Calculated properties

AuSiTe (Pnma) by r2SCAN+rVV10 -> width of the photon-energy range with hyperbolic dispersion 1.31 eV, interband ε2 averaged over 800–2500 nm 8.0
Cu-Ni-Sn compound Cu2NiSn (P4/mmm) by r2SCAN -> width of the photon-energy range with hyperbolic dispersion 0.00 eV, interband ε2 averaged over 800–2500 nm 13
Ba-Ni-Sn compound Ba2Ni5Sn4 (C2/m) by r2SCAN -> width of the photon-energy range with hyperbolic dispersion 0.00 eV, interband ε2 averaged over 800–2500 nm 26
Sc-Mg-Pd compound Sc2Mg3Pd4 (P-3m1) by r2SCAN -> width of the photon-energy range with hyperbolic dispersion 0.00 eV, interband ε2 averaged over 800–2500 nm 30